Simulation summary

Calculations on Ca2SnO4 (I4/mmm) with DFT (r2SCAN) yield a unit cell volume (Z = 2) of 192.8 Å³ and a volume per atom of 13.77 Å³. Calculations on Pt5Ag3 (R-3m) with optB88-vdW yield a unit cell volume (hexagonal axes, Z = 3) of 392.4 Å³. Calculations on CsIF (I4/mmm) with DFT (r2SCAN) yield a volume of the conventional unit cell (12 atoms) of 414.1 Å³ and a volume per atom of 34.51 Å³. With r2SCANh, we obtain for TaIrSi (F-43m) a unit cell volume (Z = 4) of 205.9 Å³. With DFT (r2SCAN), we obtain for CrFe3B3 (Pnma) a cell volume V of 244.2 Å³ and a number of atoms in the cell of 28. With WC, we obtain for Ru2Pt (I4/mmm) a volume of the conventional unit cell of 84.09 Å³ and a number of atoms in the cell of 6. With DFT (PBEsol), we obtain for KNa2Au3P2 (R-3m) a cell volume (hexagonal axes, Z = 3) of 543.8 Å³. Calculations on CoZnSn2O6 (R3) with DFT (r2SCAN) yield a cell volume (hexagonal axes, Z = 3) of 341.2 Å³.